Calculated properties

Q: What does r2SCAN give for Ca2ZnO3 (Cmc21)?
A: The net magnetic moment is 0.00 μB per formula unit.

Task: estimate the r2SCAN result for OsNb15N16 (Fmm2).
Answer: net magnetic moment 0.00 μB/formula unit

Task: estimate the r2SCAN result for La5As3Te (P63/mcm, No. 193).
Answer: magnetic moment 2.45 μB per formula unit

Task: estimate the r2SCAN result for the lutetium gold sulfide LuAuS2 (Pnma, No. 62).
Answer: net magnetic moment 0.00 μB/formula unit